- Ce2Ni5Ga5 [Pmmm]: DFT (r2SCAN) cell volume V (12 atoms) 184.8 Å³
- cubic K2TaNbO6 [Fm-3m, cubic]: DFT (PBE) unit cell volume 522.5 Å³, number of formula units Z 4
- monoclinic CaMnCl4 [P2/c, monoclinic]: r²SCAN+U+rVV10 unit cell volume (Z = 2) 293.5 Å³
- BaSrTi2O6 [Imm2]: revPBE unit cell volume 266.2 Å³, number of atoms in the cell 20
- hexagonal MgHfZn4 [P6/mmm, hexagonal]: DFT (LDA) conventional cell volume (Z = 1) 94.08 Å³
- monoclinic Tl2Ba2AgO6 [C2/m, monoclinic]: DFT (r2SCAN) volume of the unit cell (22 atoms) 383.0 Å³
- ScAlO3 [R32]: rigid-ion Morse (force field) unit-cell volume (hexagonal axes, 30 atoms) 303.0 Å³
- orthorhombic SrMg5Sn2 [Immm, orthorhombic]: DFT (r2SCAN) conventional cell volume 424.2 Å³, number of formula units Z 2
- SrPb2SnTe4 [P4/mmm]: DFT (r2SCAN) volume of the unit cell 281.2 Å³, number of atoms in the cell 8
- orthorhombic Cs2InGaH4 [Amm2, orthorhombic]: DFT (LDA) volume of the unit cell 352.9 Å³, number of formula units Z 2
- cubic potassium hexaboride (KB6) [Pm-3m, cubic]: HSEsol conventional cell volume 73.57 Å³, number of atoms in the cell 7
- monoclinic Na2H2SSe [Pm, monoclinic]: DFT (PBEsol) unit cell volume 106.5 Å³, number of formula units Z 1
- vacancy-ordered double perovskite Rb2TeBr6 [Fm-3m]: hybrid DFT (HSE06) cell volume (36 atoms) 1331 Å³
- ZrTi5O2 [Imm2]: DFT (r2SCAN) (remark: doubtful: the cells may differ in a second way, such as a distortion that only some of them made, so their differences needn't come from the stated change) conventional cell volume 228.4 Å³, number of atoms in the cell 16
- rhombohedral NaBrCl2 [R-3m, rhombohedral]: DFT (r2SCAN) cell volume (hexagonal axes) 358.2 Å³, number of atoms in the cell 12, volume per atom 29.85 Å³
- tetragonal Ti2NbSi2 [P4/mbm, tetragonal]: HSE12s+SOC unit cell volume (Z = 2) 151.3 Å³
- tetragonal ZrMoS5 [I4mm, tetragonal]: DFT (PBE) cell volume (14 atoms) 500.8 Å³
- Zr2SeS [Imma]: BEEF-vdW unit cell volume 320.9 Å³, number of formula units Z 4
- double perovskite Ba2CdReO6: DFT (r2SCAN) unit cell volume 580.4 Å³, number of formula units Z 4
- orthorhombic HfZr2TiO8 [Cmm2, orthorhombic]: PET-OMat-S (machine-learned potential) volume of the unit cell 296.9 Å³, number of formula units Z 2, volume per atom 12.37 Å³
- rhombohedral CdInPSe [R3m, rhombohedral]: DFT (r2SCAN) cell volume (hexagonal axes) 326.0 Å³, number of formula units Z 3
- hexagonal CsBr2F [P-6m2, hexagonal]: r²SCAN+rVV10 unit cell volume 154.2 Å³, number of atoms in the cell 4
- monoclinic Rb6ClBr5 [C2/m, monoclinic]: DFT (r2SCAN) unit cell volume 825.9 Å³, number of formula units Z 2
- NaCl-type indium(II) telluride: DFT (r2SCAN) cell volume V 241.8 Å³, number of atoms in the cell 8